Calculated properties

r²SCAN with the gap of G0W0@r²SCAN, with independent particles run on cubic BaO3Ti (space group Pm-3m), gap: G0W0, wavelength: 248, period: 100, width: 30, height: 150 finished: film's refractive index n at 248 nm = 2.95, film's extinction coefficient k at 248 nm = 0.92